First-principles data

Q: What does vdW-DF-C09 give for CdPd in Pmma, orthorhombic (remark: doubtful)?
A: The unit cell volume is 66.51 Å³ and the number of formula units Z is 2.

Task: estimate the HSE12 result for FeBiO4 in Cmmm.
Answer: unit cell volume 141.9 Å³ and number of formula units Z 2

Q: What does HSE06 give for TiK3Cl6 in R-3, rhombohedral?
A: The unit cell volume (hexagonal axes, Z = 3) is 905.4 Å³.

Task: estimate the r2SCAN+rVV10 result for Rb4PbU3S12 in Im-3m.
Answer: unit cell volume 1129 Å³ and number of atoms in the cell 40

Task: estimate the HSE06 result for CdIrCa2C in P4/mmm, tetragonal.
Answer: unit cell volume (Z = 1) 103.4 Å³ and volume per atom 20.68 Å³

Q: What does PBEsol give for PrLiO2 in P21/c, monoclinic?
A: The unit cell volume (Z = 4) is 190.2 Å³.

Task: estimate the PET-MAD-S 1.6 (machine-learned potential) result for Ca2N2S in C2/c, monoclinic.
Answer: unit cell volume 352.2 Å³, number of atoms in the cell 20 and volume per atom 17.61 Å³

Q: What does r2SCAN give for PuScNa2S4 in P2/m, monoclinic?
A: The unit cell volume (8 atoms) is 176.1 Å³ and the volume per atom is 22.01 Å³.

Task: estimate the r2SCAN result for BaC2 in R-3m, rhombohedral.
Answer: unit cell volume (hexagonal axes) 173.7 Å³, number of formula units Z 3 and volume per atom 19.30 Å³

Task: estimate the r2SCAN+rVV10 result for NiCuSrF6 in C2, monoclinic.
Answer: unit cell volume 247.5 Å³ and number of atoms in the cell 18

Q: What does HSE06 give for HgMg2F6 in R3, rhombohedral?
A: The unit cell volume (hexagonal axes, 27 atoms) is 380.7 Å³.

Q: What does r2SCAN give for HfTiAs2 in R3m?
A: The unit cell volume (hexagonal axes) is 223.7 Å³ and the number of atoms in the cell is 12.

Q: What does LDA give for LuIr2Al3 in P6/mmm?
A: The unit cell volume is 96.78 Å³ and the number of formula units Z is 1.

Task: estimate the PBEsol result for TaSn2Se4Te2 in C2/m, monoclinic.
Answer: unit cell volume (18 atoms) 480.3 Å³

Q: What does PBEsol give for Y2SbAs in P4/mmm, tetragonal?
A: The unit cell volume is 105.0 Å³ and the number of formula units Z is 1.

Task: estimate the PBEsol result for Cu9Pd2Pt in P4/mmm, tetragonal.
Answer: unit cell volume (12 atoms) 147.2 Å³